Calculated properties

Task: estimate the r2SCAN+rVV10 result for monoclinic SnMoO₃ (#14).
Answer: cell volume V 1137 Å³ and number of atoms in the cell 80

Task: estimate the GFN1-xTB (tight binding) result for rhombohedral Sn₂Si₃ (#160).
Answer: cell volume V (hexagonal axes) 782.6 Å³, number of formula units Z 6 and volume per atom 26.09 Å³